DFT results

DFT-LDA predicts that orthorhombic Li2ZnBr2Cl2 in Cmm2 has a hole mass (harmonic mean over directions) of 0.901 m_e, a shear modulus (Hill average) of 7.51 GPa, a Young's modulus (Hill average) of 20.15 GPa, a highest zone-centre vibration of the computed cell of 402.9 cm⁻¹, a Poisson's ratio (Hill average) of 0.341 and a longitudinal speed of sound in a polycrystal of 3.103 km/s.

r2SCAN+D3(BJ)-ATM gives trigonal Sc2AlF9 in P-3m1 (remark: doubtful) a hole mass (harmonic mean over directions) of 3.151 m_e.

r²SCAN predicts that monoclinic Mg3Cd2HgTe6 in Cm (+3% uniaxial strain parallel to [100]) has a hole mass (harmonic mean over directions) of 0.366 m_e, an energy relative to the unstrained cell of 3.627 meV/atom and a uniaxial stress, positive in tension of 1.156 GPa.

r2SCAN+rVV10 gives orthorhombic CsTlNiSe2 in Imm2 (remark: doubtful) a hole mass (harmonic mean over directions) of 1.293 m_e.

r²SCAN predicts that monoclinic KC2N2Br in C2/m has a hole mass (harmonic mean over directions) of 2.764 m_e, a shear modulus (Hill average) of 4.33 GPa, a Young's modulus (Hill average) of 11.69 GPa, a Poisson's ratio (Hill average) of 0.351 and a longitudinal speed of sound in a polycrystal of 3.047 km/s.

MS0 gives a two-dimensional crystal of trigonal TeAsCl in P3m1 (number of layers: 2) a hole mass (harmonic mean over directions) of 0.817 m_e.

rVV10+SOC predicts that MgTlAsCl6 in P312 has a hole mass (harmonic mean over directions) of 1.697 m_e, a shear modulus (Hill average) of 7.97 GPa, a Young's modulus (Hill average) of 21.35 GPa, an elastic constant C11 of 44.52 GPa and an elastic constant C12 of 25.08 GPa.

HSE gives Mg3S2Se in Cm a hole mass (harmonic mean over directions) of 0.669 m_e.